| crystal | symmetry | method | remark | total spin moment [μB per formula unit] |
|---|---|---|---|---|
| Ba3Fe2ZnO9 | P-3m1, trigonal | PBEsol | - | 6.17 |
| LuAgCd2Se4 | P3m1 | r²SCAN+rVV10 | - | 0.00 |
| SnNi5 | P-62m, hexagonal | PBEsol+SOC | - | 0.15 |
| CoNi2Al | R-3m, rhombohedral | PBEsol | another spin order may be lower | 2.21 |
| LiGaI2 | P2_1/m, monoclinic | r²SCAN+rVV10 | - | 0.00 |
| MnNiP2O8 | P2_1/m, monoclinic | r2SCAN | other calculations of this phase find no net moment | 5.00 |
| Co3Pt2Mn2 | I4/mmm, tetragonal | PBE | another spin order may be lower | 5.18 |
| Nb4KrF22 | P1, triclinic | r²SCAN+rVV10 | - | 0.00 |
| MnBAsO | Pmc2_1, orthorhombic | LDA | - | 0.00 |
| La8Co3Rh2 | C2/m, monoclinic | r2SCAN | - | 0.00 |
| FeCo4ZnO8 | R3m, rhombohedral | PBE+U | another spin order may be lower | 18.75 |
| Ag2Se | P4_2/m, tetragonal | r2SCAN | - | 0.00 |
| K8Mg8IrBi7 | P4mm | r²SCAN+rVV10 | - | 0.00 |
| Mn2Au4Pd3 | C2/m, monoclinic | HISS | not the ground state | 9.47 |
| Li7Sn | Im-3m, cubic | PBE | - | 0.00 |
| SbBO3 | R3c | r²SCAN+D4 | - | 0.00 |
| Y6GaSi2 | P-62m, hexagonal | PBEsol | - | 0.00 |
| inverse spinel NiIn2S4 | Imma, orthorhombic | r2SCAN | - | 0.00 |
| Hf8Cu5Pb2 | I4/mmm, tetragonal | r2SCAN | the magnetic order is undecided | 0.68 |
| Be2PoTe | P-4m2, tetragonal | HSE06 | - | 0.00 |
| TlBaO2Br | Cmcm, orthorhombic | HSE06 | - | 0.00 |
| CuAu3S2 | P-1, triclinic | r2SCAN | - | 0.00 |
| GdCu5Al7 | Imm2, orthorhombic | r2SCAN | - | 0.00 |
| MgHfO3 | R-3 | r2SCAN | - | 0.00 |